First-principles data

Task: estimate the DD-RSH-CAM result for interstitial O in cotunnite HfO2 (space group Pnma).
Answer: ε(0/2+) − Ev 1.25 eV, Ec − ε(0/2+) 4.41 eV, ε(2−/0) − Ev 3.88 eV and Ec − ε(2−/0) 1.79 eV

Q: What does r2SCAN+rVV10 with HSE06 band edges give for interstitial Se in Mg2In2Se5 (space group P-3m1)?
A: The ε(+/2+) − Ev is 0.43 eV, the Ec − ε(+/2+) is 1.02 eV, the ε(0/+) − Ev is 0.51 eV and the Ec − ε(0/+) is 0.94 eV.

Task: estimate the r2SCAN with HSE06 band edges result for interstitial H (Hᵢ) in orthorhombic aluminum trifluoride (space group Cmcm, no. 63).
Answer: ε(0/+) − Ev 6.79 eV, ε(−/0) − Ev 7.56 eV and Ec − ε(−/0) 2.69 eV

Q: What does r2SCAN with HSE06 band edges give for O-site Cl (ClO) in tetragonal K₃(SeO₄)F (space group I4/mcm, no. 140)?
A: The ε(0/+) − Ev is 2.77 eV, the Ec − ε(0/+) is 3.44 eV, the ε(−/0) − Ev is 3.41 eV and the Ec − ε(−/0) is 2.80 eV.

Task: estimate the r2SCAN+rVV10 with HSE06 band edges result for Te-site I (ITe) in orthorhombic scandium sesquitelluride (space group Fddd, no. 70) (site 32h at 0.12 0.37 0.54).
Answer: ε(0/+) − Ev 0.59 eV and Ec − ε(0/+) 0.01 eV

Task: estimate the HSE06 result for W-site Nb (NbW) in triclinic La₂W₂O₉ (site 2i at 0.34 0.35 0.8).
Answer: ε(0/+) − Ev 0.77 eV, Ec − ε(0/+) 3.72 eV, ε(−/0) − Ev 0.92 eV and Ec − ε(−/0) 3.56 eV

Q: What does HSE06 give for Zn-site vanadium in trigonal ordered ZnTe₀.₅Se₀.₅ (space group P3m1, no. 156) (site 1b at 1/3 2/3 0.47)?
A: The ε(0/+) − Ev is 0.52 eV and the Ec − ε(0/+) is 0.98 eV.

Q: What does DD-RSH-CAM give for N-site S (SN) in rhombohedral Ag₃NSeO₃ (space group R3c, no. 161)?
A: The ε(0/+) − Ev is 1.85 eV, the Ec − ε(0/+) is 0.73 eV, the ε(−/0) − Ev is 1.90 eV and the Ec − ε(−/0) is 0.68 eV.

Q: What does DD-RSH-CAM give for interstitial H (Hᵢ) in orthorhombic indium titanate (space group Pnma, no. 62)?
A: The ε(0/+) − Ev is 4.51 eV and the Ec − ε(0/+) is 0.00 eV.

Task: estimate the r2SCAN with HSE06 band edges result for a native O interstitial (Oᵢ) in inverse spinel dizinc stannate (space group P4₁22, no. 91) (remark: further charges may be stable).
Answer: ε(0/+) − Ev 1.09 eV, Ec − ε(0/+) 2.17 eV, ε(2−/0) − Ev 3.01 eV and Ec − ε(2−/0) 0.25 eV

Task: estimate the HSE06 result for interstitial H (Hᵢ) in triclinic calcium metagermanate (space group P1̄, no. 2).
Answer: ε(−/+) − Ev 4.21 eV and Ec − ε(−/+) 1.01 eV

Q: What does DD-RSH-CAM give for interstitial H (Hᵢ) in ordered Hf₀.₅Zr₀.₅O₂ (space group P1̄, no. 2)?
A: The ε(−/+) − Ev is 4.76 eV and the Ec − ε(−/+) is 1.75 eV.